Computed values

With r2SCAN+rVV10, we obtain for amorphous Si62B18C5H15 (2.402 g/cc) (remark: a learned potential made the glass) a Cahill-Pohl minimum thermal conductivity at 300 K of 1.3 W/(m K), a Cahill-Pohl minimum thermal conductivity at high temperature of 1.7 W/(m K), a longitudinal speed of sound of 8.12 km/s and a transverse speed of sound of 4.58 km/s.